Q: What does GFN1-xTB (tight binding) give for Ga6PAs5 [Cm, No. 8]?
A: The conventional cell volume (24 atoms) is 570.3 Å³ and the volume per atom is 23.76 Å³.

Task: estimate the PBEsol result for BaAu2GaGe [P4/nmm].
Answer: conventional cell volume 219.8 Å³ and number of atoms in the cell 10

Q: What does HSE06 give for Ca2AgZn3 [R-3m]?
A: The conventional cell volume (hexagonal axes, 18 atoms) is 382.2 Å³ and the volume per atom is 21.23 Å³.

Task: estimate the r2SCAN+rVV10 result for Pb2ScInBr8 [P2/m, No. 10].
Answer: conventional cell volume (Z = 1) 412.4 Å³

Task: estimate the r2SCAN+D3(BJ) result for Na2ThCl6 [P-31m].
Answer: conventional cell volume 255.2 Å³ and number of formula units Z 1

Q: What does MS2 give for AlTe [Fm-3m]?
A: The conventional cell volume (8 atoms) is 191.6 Å³.

Task: estimate the PBEsol result for Ga4In2N3Sb3 [Cm, No. 8].
Answer: conventional cell volume (24 atoms) 473.6 Å³

Task: estimate the r²SCAN result for wolframite-type gallium orthotantalate [P2/c, No. 13].
Answer: conventional cell volume (Z = 2) 127.2 Å³

Task: estimate the PET-OMat-S (machine-learned potential) result for TlGaSeTe [P4/mbm, No. 127].
Answer: conventional cell volume 483.7 Å³ and number of atoms in the cell 16

Task: estimate the HSEsol result for Rb2AlS2I [Cccm, No. 66].
Answer: conventional cell volume (24 atoms) 777.6 Å³

Q: What does MACE-MPA-0 (machine-learned potential) give for Ru2GeO [P-6m2, No. 187]?
A: The conventional cell volume is 102.3 Å³ and the number of atoms in the cell is 8.

Task: estimate the HSE06 result for MgFeTi4O10 [Amm2, No. 38].
Answer: conventional cell volume 363.8 Å³ and number of formula units Z 2

Q: What does r²SCAN give for YIrH6 [R-3m, No. 166]?
A: The conventional cell volume (hexagonal axes, Z = 3) is 200.6 Å³.

Q: What does HISS give for Ta3VPt4Al4 [P-43m, No. 215]?
A: The conventional cell volume (12 atoms) is 212.1 Å³.

Task: estimate the SevenNet-l3i5 (machine-learned potential) result for Sc6ON4 [C2/m, No. 12].
Answer: conventional cell volume 278.7 Å³ and number of atoms in the cell 22

Q: What does PBEsol give for LiHg3 [P6_3/mmc, No. 194]?
A: The conventional cell volume (8 atoms) is 161.4 Å³.